First-principles data

Crystal, Symmetry, Method, Remark, Result
W3Ta2C2N3, "Amm2, no. 38", GGA-PBEsol, -, unit cell volume (20 atoms) 208.4 Å³
CuNa2PS4, "I-42m, no. 121", vdW-DF-cx, -, unit cell volume (16 atoms) 351.5 Å³
titania-II, "Pbcn, no. 60", rigid-ion Morse (force field), -, unit cell volume (12 atoms) 124.9 Å³
CsSrF3, Pm-3m, GGA-PBE, -, unit cell volume (Z = 1) 112.6 Å³
TlAgTiMg, "F-43m, no. 216", GGA-PBEsol, -, unit cell volume 303.7 Å³; number of atoms in the cell 16; volume per atom 18.98 Å³
Cs2FrI3Cl6, "C2/m, no. 12", r²SCAN, -, unit cell volume (Z = 2) 880.9 Å³
rock salt magnesium selenide, -, GGA-PBEsol, -, unit cell volume 161.7 Å³; number of atoms in the cell 8
Fe8O9, "P-1, no. 2", r2SCAN+U, -, unit cell volume 358.4 Å³; number of atoms in the cell 34
Mg2Sr4SbAs3, "Cm, no. 8", r²SCAN, -, unit cell volume 605.1 Å³; number of formula units Z 2
half-Heusler RuNbSb, -, r²SCAN, -, unit cell volume 234.0 Å³; number of atoms in the cell 12
Al2Zn2Ce, "I4/mmm, no. 139", SevenNet-0 (machine-learned potential), -, unit cell volume 192.1 Å³; number of formula units Z 2
RhSn2, Fm-3m, SevenNet-0 (machine-learned potential), -, unit cell volume 265.5 Å³; number of formula units Z 4
VCu2LiSe4, "P-42m, no. 111", HSE06, -, unit cell volume (Z = 1) 197.7 Å³; volume per atom 24.71 Å³
SnCaK2O4, "P2/c, no. 13", HSE06, -, unit cell volume (16 atoms) 238.9 Å³; volume per atom 14.93 Å³
Ga4PSb3, "Pmm2, no. 25", PET-MAD-S 1.6 (machine-learned potential), -, unit cell volume 212.0 Å³; number of formula units Z 1; volume per atom 26.50 Å³
OsMg6S6O2, "I4/mmm, no. 139", PET-OMat-S (machine-learned potential), -, unit cell volume 512.4 Å³; number of atoms in the cell 30; volume per atom 17.08 Å³
half-Heusler PdYSb, -, r2SCAN+rVV10, -, unit cell volume (12 atoms) 280.8 Å³
Al4Ga3LiCa2, "P-4m2, no. 115", r²SCAN, -, unit cell volume (Z = 1) 199.1 Å³
SnIn3, "I4/mmm, no. 139", LDA, -, unit cell volume 200.0 Å³; number of formula units Z 2
BiAgCa, "Pnma, no. 62", r2SCAN+rVV10, -, unit cell volume (Z = 4) 313.2 Å³
WBaO3F2, "Pbcm, no. 57", r²SCAN, -, unit cell volume 453.9 Å³; number of atoms in the cell 28; volume per atom 16.21 Å³
CdKSb, "P6_3/mmc, no. 194", r²SCAN, -, unit cell volume (6 atoms) 207.6 Å³
ScYP2O8, "I-4m2, no. 119", SevenNet-0 (machine-learned potential), -, unit cell volume 278.4 Å³; number of formula units Z 2; volume per atom 11.60 Å³
Th2Se3S3, "Pm, no. 6", LDA, -, unit cell volume 208.7 Å³; number of formula units Z 1
Ga4SbP3, "P-43m, no. 215", HSE06, -, unit cell volume 178.9 Å³; number of formula units Z 1
Co4MnTi5, "P4/mmm, no. 123", r²SCAN, -, unit cell volume (Z = 1) 132.2 Å³
Ru3NbTi2, "P4/mmm, no. 123", PET-OMAD-S (machine-learned potential), -, unit cell volume (Z = 1) 87.29 Å³
MgCuSn, F-43m, r²SCAN, -, unit cell volume 236.6 Å³; number of formula units Z 4
CoFeSi, "Pnma, no. 62", r²SCAN, doubtful, unit cell volume (12 atoms) 132.3 Å³
cubic gallium(III) phosphide, -, GFN1-xTB (tight binding), -, unit cell volume 180.2 Å³; number of formula units Z 4
VW7, Im-3m, r²SCAN, -, unit cell volume 249.6 Å³; number of formula units Z 2
PtPd2Al, Fmmm, PET-MAD-S 1.6 (machine-learned potential), -, unit cell volume (32 atoms) 469.8 Å³